First-principles data

## Ti2ZnIn (#139)
DFT-r2SCAN results
net moment per formula unit: 0.00 μB

## LiCrVF6 (#163)
r²SCAN+U results
total spin moment: 6.00 μB/formula unit

## TaNi2Se2 (Pnma)
r²SCAN+rVV10 results
net magnetisation per formula unit: 0.00 Bohr magnetons

## Na2LiAlF6 (#73)
r²SCAN+rVV10 results
magnetic moment per formula unit: 0.00 μB

## Ag3CrH6 (#12)
DFT-HSE06 results
remark: another spin order may be lower
magnetic moment: 3.0 μB/formula unit

## CaGd4Bi4O13 (#12)
DFT-r2SCAN results
remark: the magnetic order is undecided
magnetic moment: 7.00 μB/formula unit

## Nb5Cr4Ni4Ge (I4/mcm)
DFT-PBE results
net moment per formula unit: 0.00 μB

## Li2CaGe (#225)
DFT-PBE results
total spin moment: 0.00 μB/formula unit

## CsMnF4 (#148)
r²SCAN+U+rVV10 results
net magnetic moment: 4.00 μB per formula unit

## Mn2FeAl (#216)
DFT-PBEsol results
remark: doubtful; another spin order may be lower
magnetic moment: 1.02 μB per formula unit

## MgMn2B2 (#127)
DFT-r2SCAN results
total magnetic moment: 5.90 μB/formula unit

## K2NaPdF6 (I4/mmm)
DFT-r2SCAN results
remark: the magnetic order is undecided
net moment: 0.00 μB/formula unit